Calculated properties

Formula; Space group; Theory; Remark; Result
Fe₄Co₃Pt; I4/mmm; r²SCAN; another spin order may be lower; total spin moment per formula unit 17.46 μB
NiSeCl; Pmmn; r2SCAN+rVV10; -; net magnetic moment 0.00 μB/formula unit
HfTiN₂Cl₂; P2₁/m; r2SCAN+rVV10; -; magnetic moment 0.00 μB per formula unit
Fe6GeB2; Immm; r²SCAN; -; total magnetic moment 14.28 μB per formula unit
CoInTeO₅; Pc; r2SCAN+U+rVV10; the magnetic order is undecided; total spin moment 0.00 μB per formula unit
AgGaGe₂As₄; I4̄; r²SCAN; -; net moment 0.00 μB/formula unit
CeMn₂Si₂C; P4/mmm; r²SCAN; -; total magnetic moment 0.00 μB/formula unit
CuB₂O₄; Pccn; r²SCAN; -; total magnetic moment 0.00 μB/formula unit